Calculated properties

Q: What does r2SCAN+rVV10 give for GaBeAsTe (Pmn21, no. 31)?
A: The conventional cell volume (8 atoms) is 179.4 Å³.

Q: What does r²SCAN give for Zr8Pb3C7 (P-6m2)?
A: The conventional cell volume is 585.4 Å³ and the number of atoms in the cell is 36.

Task: estimate the SevenNet-0 (machine-learned potential) result for Sn2Ag3Li3 (Pmm2, no. 25).
Answer: conventional cell volume (8 atoms) 147.7 Å³

Task: estimate the GGA-PBEsol result for Ga3ZnY2 (P3m1, no. 156).
Answer: conventional cell volume 116.6 Å³, number of formula units Z 1 and volume per atom 19.43 Å³